formula & space group & functional & unit-cell volume [Å³] & number of formula units Z \\
\hline
tetragonal LiMnTe2 & P4/mmm, No. 123 & r2SCAN meta-GGA & 94.12 & 1 \\